Simulation summary

| Formula | Symmetry | Theory | Result |
|---|---|---|---|
| Ca2HfSb4Zr | P2/m | r²SCAN | cell volume 225.6 Å³; number of formula units Z 1 |
| B2BaHfO6 | R-3m | r²SCANh | cell volume (hexagonal axes) 387.9 Å³; number of atoms in the cell 30 |
| Au2Ga2Pd3 | C2/m | r²SCAN | cell volume 225.0 Å³; number of formula units Z 2; volume per atom 16.07 Å³ |
| tetragonal O3W | P4/nmm | PET-OMAD-S (machine-learned potential) | cell volume (8 atoms) 111.3 Å³ |
| As5B3Ga2 | R3m | GGA-PBEsol | cell volume (hexagonal axes, Z = 3) 509.1 Å³ |
| PbS4Sn2Zn | P2/m | PET-OMat-S (machine-learned potential) | cell volume 188.1 Å³; number of atoms in the cell 8 |
| CaCu2ScSn2 | P-3m1 | r²SCAN+SOC | cell volume (Z = 1) 126.9 Å³; volume per atom 21.16 Å³ |
| smithsonite (ZnCO3) | R-3c | PBE+U | cell volume (hexagonal axes, Z = 6) 292.3 Å³ |
| F9K3Li2Tl | P-3m1 | r²SCAN | cell volume 209.1 Å³; number of atoms in the cell 15 |
| BaN8SrV4 | P-31m | r²SCAN | cell volume 206.6 Å³; number of formula units Z 1 |
| MgGeNAs | P3m1 | r²SCAN | cell volume (Z = 1) 71.79 Å³; volume per atom 17.95 Å³ |
| CdIn2Te3 | P3m1 | r²SCAN+rVV10 | cell volume (Z = 1) 211.1 Å³ |
| NdYBI2Br6 | C2 | r²SCAN | cell volume 1855 Å³; number of atoms in the cell 44; volume per atom 42.16 Å³ |
| Cd3Te4Zn | P-43m | PET-OMAD-S (machine-learned potential) | cell volume 260.6 Å³; number of atoms in the cell 8 |
| Te2O2SeS | Pm | r²SCAN+D3(BJ) | cell volume 118.5 Å³; number of atoms in the cell 6; volume per atom 19.75 Å³ |
| CuMgY4 | F-43m | r²SCAN | cell volume (Z = 16) 2658 Å³ |